At the DFT-r2SCAN level, P on Hf's site in amorphous HfO2 (mean over sites, Fermi level at the valence band's top, against black P and hcp Hf) (remark: the same calculation in HSE06 failed its lab check; a learned potential made the glass) shows a formation energy (charge +1) of 3.46 eV, a formation energy (charge 0) of 7.16 eV and a formation energy (charge -1) of 9.08 eV.
At the DFT-r2SCAN level, substitutional W on the Ti site (W_Ti) in a-O66.67Ti33.33 (mean over sites, Fermi level at the valence band's top, against bcc W and ω-Ti) (remark: the same calculation in HSE06 failed its lab check; a learned potential made the glass) shows a formation energy (charge +2) of -1.24 eV, a formation energy (charge +1) of 1.46 eV, a formation energy (charge 0) of 4.39 eV and a formation energy (charge -1) of 7.26 eV.
According to DFT-r2SCAN, substitutional F on the O site (F_O) in a-O62.5Al25Hf12.5 (mean over sites, Fermi level at the valence band's top, against F2 molecules and O2 molecules) (remark: the same calculation in HSE06 failed its lab check; a learned potential made the glass) has a formation energy (charge +1) of -2.46 eV, a formation energy (charge 0) of 1.74 eV and a formation energy (charge -1) of 5.60 eV.
According to DFT-HSE06, F on O's site in amorphous La2Hf2O7 (mean over sites, Fermi level at the valence band's top, against F2 molecules and O2 molecules) (remark: this method failed its lab check; a learned potential made the glass) has a formation energy (charge +1) of -4.01 eV.
According to DFT-r2SCAN, Ni on Si's site in amorphous Hf2Si2O5N2 (mean over sites, Fermi level at the valence band's top, against fcc Ni and Si) (remark: the same calculation in HSE06 failed its lab check in oxides; a learned potential made the glass) has a formation energy (charge +1) of 5.61 eV, a formation energy (charge 0) of 6.13 eV, a formation energy (charge -1) of 6.74 eV, a formation energy (charge -2) of 8.14 eV and a formation energy (charge -3) of 11.16 eV.
At the DFT-r2SCAN level, substitutional Zr on the Si site (Zr_Si) in a-O66.67Hf16.67Si16.67 (mean over sites, Fermi level at the valence band's top, against ω-Zr and Si) (remark: the same calculation in HSE06 failed its lab check; a learned potential made the glass) shows a formation energy (charge +1) of -0.72 eV, a formation energy (charge 0) of -0.69 eV and a formation energy (charge -1) of 3.83 eV.
According to DFT-r2SCAN, substitutional N on the O site (N_O) in a-O71.43Ta28.57 (mean over sites, Fermi level at the valence band's top, against N2 molecules and O2 molecules) (remark: the same calculation in HSE06 failed its lab check; a learned potential made the glass) has a formation energy (charge +1) of 3.52 eV, a formation energy (charge 0) of 5.03 eV and a formation energy (charge -1) of 6.26 eV.
At the DFT-r2SCAN level, a Schottky vacancy pair in rock-salt CaS (remark: not checked against measurements) shows a formation energy (far apart and fully charged) of 5.53 eV.